{"compound": "YRu2GeSi", "space_group": "I4mm", "system": "+3% biaxial strain in the (001) plane, other dimensions held", "method": "r2SCAN meta-GGA", "frequency of the lowest Γ-point optical mode (negative values denote imaginary frequencies) [cm-1]": 110.4}
{"compound": "LiPtF5", "space_group": "C2/c", "method": "r2SCAN meta-GGA", "effective mass of electrons [m_e]": 1.70}
{"compound": "orthorhombic LaSc₂Zr", "space_group": "Pmmm", "method": "r2SCAN meta-GGA", "absolute value of the nuclear quadrupole coupling constant of scandium [MHz]": 7.08, "highest nuclear quadrupole resonance frequency of scandium [MHz]": 1.50, "principal component of the electric field gradient at the zirconium site [×10²¹ V/m²]": 6.55, "η of the EFG at Zr": 0.90, "absolute value of the nuclear quadrupole coupling constant of zirconium [MHz]": 27.9, "highest nuclear quadrupole resonance frequency of zirconium [MHz]": 7.49}
{"compound": "rhombohedral Zr₂IrCo₃", "space_group": "R3̄m", "method": "vdW-DF-C09", "remark": "doubtful: it includes the strain energy of another functional's geometry", "formation energy [eV atom⁻¹]": -0.52}